First-principles data

Q: What does r²SCAN give for CaAgSn (space group P-6m2, #187)?
A: The orbital-resolved DOS at EF for Ca 3d (eV⁻¹ per Ca atom) is 0.18, the orbital-resolved DOS at EF for Ag 4d (eV⁻¹ per Ag atom) is 0.032, the orbital-resolved DOS at EF for Sn 5s (eV⁻¹ per Sn atom) is 0.015 and the orbital-resolved DOS at EF for Sn 5p (eV⁻¹ per Sn atom) is 0.35.